DFT results

1. zinc-blende ZnSe [F-43m]: r²SCAN magnetic moment per formula unit 0.00 μB
2. Mn4CuAl5 [No. 123]: GGA-PBEsol (remark: other calculations of this phase find no net moment) magnetic moment per formula unit 8.74 μB
3. Y3MnAl3Si2 [No. 189]: PBEsol+SOC (remark: not the ground state) magnetic moment per formula unit 1.83 μB
4. Ca2Cu2Si [No. 139]: r²SCAN magnetic moment per formula unit 0.00 μB
5. Mg8AlSn7As16 [I-4]: r²SCAN magnetic moment per formula unit 0.00 μB
6. CuMnVO4 [Cmcm]: r²SCAN+U+rVV10 magnetic moment per formula unit 0.00 μB
7. Gd3Ni2 [No. 148]: r²SCAN (remark: the magnetic order is undecided) magnetic moment per formula unit 23.13 μB
8. NaCuHfSe3 [No. 62]: r²SCAN+rVV10 magnetic moment per formula unit 0.00 μB
9. Y4GaSb [No. 107]: r²SCAN magnetic moment per formula unit 1.30 μB
10. Be2ThB2O7 [No. 31]: r²SCAN magnetic moment per formula unit 0.00 μB
11. RuFeCoGa [No. 216]: HISS magnetic moment per formula unit 4.99 μB
12. CsRe2O6 [No. 227]: WC (remark: another spin order may be lower) magnetic moment per formula unit 1.98 μB
13. Cu16MgHg7Ge8S32 [No. 8]: r²SCANh magnetic moment per formula unit 0.00 μB
14. Ca3Cu2O4Br2 [No. 139]: r²SCAN+rVV10 magnetic moment per formula unit 0.00 μB
15. Na2Zn3F8 [No. 12]: r²SCAN magnetic moment per formula unit 0.00 μB
16. Lu2C [No. 166]: r²SCAN+rVV10 magnetic moment per formula unit 0.2 μB
17. MgCu [No. 221]: r²SCAN magnetic moment per formula unit 0.00 μB
18. LiSmSe2 [No. 227]: GGA-PBE (remark: 4f moments left out) magnetic moment per formula unit 0.00 μB
19. MgCrMoO4 [No. 44]: HSE06 magnetic moment per formula unit 0.00 μB
20. CuGa2O4 (copper(II) gallate) [No. 91]: HSE06 magnetic moment per formula unit 0.00 μB
21. CuTeI [No. 14]: r²SCAN+rVV10 magnetic moment per formula unit 0.00 μB
22. TaNb4C4 [I4/m]: GGA-PBEsol magnetic moment per formula unit 0.00 μB
23. MnAl [Pm-3m]: PW91 (remark: not the ground state) magnetic moment per formula unit 0.00 μB
24. KNiO2 [No. 10]: r²SCAN+rVV10 magnetic moment per formula unit 0.00 μB
25. MoPd6Ga [No. 123]: r²SCAN magnetic moment per formula unit 0.00 μB
26. TaVGeC [No. 186]: GGA-PBE magnetic moment per formula unit 0.00 μB
27. MgHg7Te8 [No. 115]: r²SCAN+rVV10 magnetic moment per formula unit 0.00 μB
28. Sr2NiIr [No. 160]: r²SCAN+rVV10 (remark: the magnetic order is undecided) magnetic moment per formula unit 0.00 μB
29. TiBrCl [Imma]: LAK (remark: another spin order may be lower) magnetic moment per formula unit 2.00 μB
30. TiCo [No. 221]: vdW-DF-cx magnetic moment per formula unit 0.59 μB
31. Zr2SnO2 [I4/mmm]: GGA-PBEsol magnetic moment per formula unit 0.00 μB
32. Fe2Co2Ni3 [No. 107]: GGA-PBEsol (remark: another spin order may be lower) magnetic moment per formula unit 10.39 μB